DFT results

Crystal; Symmetry; Case; Method; Remark; Result
orthorhombic SrPtAl; Pbcm; -; r²SCAN; -; "ħω_p (intraband, unscreened) 3.65 eV; minimum principal-axis bare plasma energy ħω_p,min 1.89 eV; position of the lowest plasmon resonance 11.33 eV; αs (opaque sample) 47 %; T_vis of a 10 nm film 24 %; width of the hyperbolic frequency range 0.00 eV"
tetragonal MgSnO3; P4/mbm; -; GGA-PBEsol; -; mean atomic volume 11.9 Å^3/atom
orthorhombic Li4ON2; Imm2; -; anisotropic Eliashberg theory in r2SCAN; -; superconducting transition temperature from anisotropic Eliashberg theory with the r2SCAN functional 0.0 K
ZrNiGa2; I4mm; -; r²SCAN; -; "second-order elastic constant C11 227 GPa; second-order elastic constant C12 95.4 GPa; second-order elastic constant C13 103 GPa; second-order elastic constant C33 231 GPa; second-order elastic constant C44 98.1 GPa; second-order elastic constant C66 81.4 GPa"
hexagonal Zr(0001)/tetragonal AgLaOS(001); -; -; r2SCAN+rVV10; this method failed a lab check: work of separation; work per unit area to separate the interface into two free surfaces 2.52 J/m2
monoclinic Co4PdS8; C2/m; -; r²SCAN; -; "Co 3d PDOS per atom integrated over occupied states 7.6; occupied Co 3d band centre relative to EF -1.95 eV; Pd 4d PDOS per atom integrated over occupied states 8.7; occupied Pd 4d band centre relative to EF -3.87 eV; S 3p PDOS per atom integrated over occupied states 4.4; occupied S 3p band centre relative to EF -3.85 eV"
Li2BaHfS4; I-42m; -; r²SCAN; -; "energy above hull (E_hull) 71 meV atom⁻¹; cohesive energy 4.77 eV per atom; density 3.95 g/cm^3; spin-orbit-corrected formation energy per atom -1.847 eV per atom"
orthorhombic RuGa2; Fddd; (100) plane strained biaxially by -1%; PET-OMAD-S (machine-learned potential); -; mean atomic volume 13.7 Å^3/atom
tetragonal YSc3Pd4; P4/mmm; -; r²SCAN; -; "CIELAB lightness 73; CIE a* 6; color parameter b* 24; CIELAB chroma C* 24"
orthorhombic Mg2Rh3Ge; Cmmm; -; r²SCAN; -; "real part of the relative permittivity at 633 nm -0.67; Im(ε) at 633 nm 18"
orthorhombic Ag2Se; Cmcm; -; r²SCAN; -; K0 28 GPa
trigonal ordered Ba0.5Sr0.5ZnIn; P-3m1; -; r²SCAN; -; "In-site Vzz 14.9 ×10²¹ V/m²; EFG asymmetry parameter η at the In site 0.00; magnitude of the In quadrupole coupling constant 278 MHz; highest nuclear quadrupole resonance frequency of indium 46.3 MHz"
cubic Rb2B12H12(110) surface; Fm-3; H (out of B2H3) termination above 2 H, B, B2H2 (out of B2H3) and B2H, from the bulk band edges; HSE; -; CBM depth below vacuum 1.42 eV
rhombohedral Mg3Si9B36C; R3m; -; r²SCAN; -; "phonon cutoff frequency 1092 cm⁻¹; average phonon frequency 608 cm⁻¹; Debye temperature from the mean phonon frequency 1166 K; max. phononic bandgap width 50 cm⁻¹; zero-point energy (ZPE) 113.1 meV atom⁻¹; specific heat at constant volume at 298 K 0.885 J/g·K"
hcp Y; -; -; r²SCAN; -; "real part of the relative permittivity at 633 nm 2.6; Im(ε) at 633 nm 20"
tetragonal MgBeSn2P4; I-4; -; r2SCAN with spin–orbit coupling; -; "thermopower S (undoped, a direction, 900 K) -207 uV/K; undoped c-axis Seebeck coefficient at 900 K 359 uV/K"
hexagonal Sc3InB4; P-6m2; -; r²SCAN; -; "density 4.60 g/cm^3; ΔE vs. competing phases 47 meV atom⁻¹; cohesive energy 5.67 eV per atom; density of states at the Fermi energy 0.47 per eV per atom"
Sc2PtAu; Amm2; -; r²SCAN; -; "avg. Bader charge (Sc) 1.66 e; avg. Bader charge (Pt) -1.77 e; avg. Bader charge (Au) -1.55 e"
monoclinic BiInS; C2/m; temp. 300 K; r2SCAN+rVV10; -; "median phonon group velocity (heat-carrying modes, κ_max direction) 1.1 km/s; median τ of heat-carrying phonons along the κ_max direction 27 ps"
tetragonal TaTe4(100) surface; P4/ncc; 2 Te termination above Te; r2SCAN+rVV10; -; surface energy 0.35 J/m2
C12H13CuN3O6; P-1; -; r2SCAN+rVV10; -; "N 2p PDOS per atom integrated over occupied states 2.9; N 2p-band center vs. VBM (occupied states) -6.31 eV; H 1s PDOS per atom integrated over occupied states 0.6; H 1s-band center vs. VBM (occupied states) -6.76 eV; Cu 3d PDOS per atom integrated over occupied states 9.2; Cu 3d-band center vs. VBM (occupied states) -2.40 eV"
tetragonal ZnSnP2; P-4m2; -; HSE06 with spin–orbit coupling; -; "intrinsic thermopower at 600 K -474 uV/K; intrinsic thermopower at 900 K -281 uV/K"
orthorhombic TeO2; Ima2; -; rev-vdW-DF2; -; direction-averaged hole mass mh (harmonic mean) 1.214 mₑ
orthorhombic Sr2ZnO3; Immm; -; r2SCAN0; -; mean atomic volume 14.7 Å^3/atom